First-principles data

Sn2K2Si2O7 (P-3m1), at a temperature of 600 K; DFT-r2SCAN; a-axis lattice thermal conductivity 2.4 W m-1 K-1; b-axis lattice thermal conductivity 2.4 W m-1 K-1; lattice thermal conductivity κl in the c direction 1.1 W m-1 K-1
thio-LISICON Li4GeS4; DFT-r2SCAN; bulk modulus 35 GPa
La3B2N5 (P2_1/c), pair of B_La and La_B antisite defects, charge: 0; DFT-r2SCAN (remark: ends as another defect, in which an exchanged atom lies far from the site that it was given); swap energy ΔE_swap for two nearby atoms 6.74 eV
CrScTeO6 (P-31c); DFT-r2SCAN (remark: without LO-TO splitting); maximum zone-center phonon frequency (no LO-TO splitting) 748 cm^-1
MnTl3Li3Cl8 (R-3m); r2SCAN+U+rVV10; electron effective mass in the ab plane 0.41 m₀; electron effective mass along the c axis 0.51 m₀
BiAg3K3P (R3m); vdW-DF3-opt2; mh* (harmonic average over directions) 0.590 m₀; ΔH_mix relative to K3Ag3Bi2 (R-3m) and K3Ag3P2 (R-3m) 15.53 meV atom⁻¹
CrNbSc2C3 (001) (C2/m); DFT-r2SCAN; E_surf 1.67 J m-2
C8H5F (P2_1); r2SCAN+rVV10; K/G 2.85; P-wave velocity VP 3.35 km s⁻¹; transverse elastic wave velocity vt 1.64 km s⁻¹; vm 1.84 km s⁻¹; Debye temperature TD 251 K; minimum lattice thermal conductivity 0.77 W m-1 K-1
AlTlI4 (P2_1/c); r2SCAN+rVV10; hull distance 0.0 meV atom⁻¹; cohesive energy per atom 2.77 eV per atom; density ρ 4.95 g cm⁻³; SOC-corrected formation energy -0.741 eV per atom
LuBiTe3 (R3m), (11-20) surface; r2SCAN+rVV10; E_surf 0.71 J m-2
SrPtSb (P63/mmc); r2SCAN+rVV10; CIELAB lightness 73; a* value 11; b* value 10; CIELAB chroma C* 15
Mg2TiRh4Ge (P4/mmm); DFT-r2SCAN; ΔHf -0.75 eV per atom
Cs2RbSrBr5 (Immm); DFT-r2SCAN; band gap Eg neglecting spin-orbit coupling (r2SCAN) 4.33 eV
RhBr3 (P-31c); r2SCAN+rVV10; hull distance 0.0 meV atom⁻¹; cohesive energy per atom 3.13 eV per atom; density ρ 5.53 g cm⁻³ [lab value: RhBr3 (monoclinic, C2/m): density = 5.56 g/cm³]
wurtzite AlN (P63mc), C on N's site; PBE0 (remark: C_N(+4) may not be converged); metastable (+3/+4) thermodynamic transition level above the valence band edge 0.81 eV
amorphous Te0.54Ge0.23Sb0.23; r2SCAN with HSE06's shift (remark: a learned potential made the glass); index of refraction at 1550 nm 5.025
Mg5WIr6 (Immm); DFT-r2SCAN; N(EF) 0.31 per eV per atom
Sr2Ag2IrO6 (C2/m); DFT-r2SCAN; electron effective mass at 20° from the c axis 6.9 m₀; electron effective mass along [010] 8.2 m₀; electron eff. mass (20° off the (100) normal) 8.4 m₀
Hf4Ga3 (P6/mmm); DFT-r2SCAN; reflectivity for light of wavelength 450 nm 55 %; reflectivity for light of wavelength 550 nm 54 %; reflectivity for light of wavelength 633 nm 54 %; reflectivity for light of wavelength 650 nm 54 %
WTi2C2 (P4/mbm); DFT-r2SCAN; density of states within about 0.2 eV of the Fermi energy 0.241 states/eV per atom
Sn4PdNi3La2 (P-4m2); DFT-r2SCAN; optical absorption per unit volume of a small spherical particle in water between 400 and 700 nm 20 μm²/μm³; optical absorption per unit volume of a small spherical particle in water between 700 and 1350 nm 8.0 μm²/μm³
GaSc5N6 (P2/m); DFT-PBEsol; lowest q = 0 optical phonon frequency ν_opt (minus sign if imaginary) 98.57 cm^-1
SnGa4S7 (Pc); DFT-r2SCAN; average Ga vibrational frequency ωav 182 cm^-1; average Sn vibrational frequency ωav 84 cm^-1; average S vibrational frequency ωav 256 cm^-1
Zn2CuMg3 (Cmmm); DFT-r2SCAN; hyperbolic spectral bandwidth Δ(ħω) 0.00 eV; ⟨ε2^inter⟩ (800–2500 nm) 49